| formula | space group | method | remark | result |
|---|---|---|---|---|
| Sr-Ca-Pd-Ga compound SrCaPd6Ga | Cm, #8 | BEEF-vdW | - | formation energy -0.63 eV per atom |
| YPt3(100) [Pm-3m]/NaBr(100) [Fm-3m] stack | - | r2SCAN+rVV10 | this method failed a lab check: work of separation | work of separation 0.891 J/m² |
| Li2BaGeTe4 | I-42m, #121 | r2SCAN+rVV10 | - | density 4.81 g/cm³; cohesive energy 3.46 eV/atom |
| Mn2O3F | Cmcm, #63 | r2SCAN+U | - | calculated band gap 0.24 eV |